Computed values

| compound | symmetry | functional | result |
|---|---|---|---|
| Na2Ni(NH3)2(NH2)4 | #87 | r2SCAN+rVV10 | band-gap shift per unit pressure 246 meV/GPa; theoretical band gap volume deformation potential -3.22 eV; theoretical change in the smallest direct energy gap per unit volumetric strain -3.22 eV; bulk modulus 13.1 GPa |
| Ni4Zn5Ga | #12 | r²SCAN | 44 component of the elastic stiffness tensor in Voigt notation 58.4 GPa; 55 component of the elastic stiffness tensor in Voigt notation 42.3 GPa; 66 component of the elastic stiffness tensor in Voigt notation 57.1 GPa; 15 component of the elastic stiffness tensor in Voigt notation -8.1 GPa; 25 component of the elastic stiffness tensor in Voigt notation -19.0 GPa; 35 component of the elastic stiffness tensor in Voigt notation 13.9 GPa |